DFT results

We ran r²SCAN+U on double perovskite La2NiTiO6 and found that its conventional cell volume is 243.6 Å³ and its number of formula units Z is 2.
When rock-salt AgCl (Fm-3m) is calculated with LAK, the cell volume (8 atoms) is 183.4 Å³.
We ran SevenNet-l3i5 (machine-learned potential) on MoSiC2 (P63mc) and found that its cell volume V is 92.30 Å³ and its number of formula units Z is 2.
When TiCoAl2 (P4/mmm) is calculated with TM, the unit cell volume (4 atoms) is 53.99 Å³.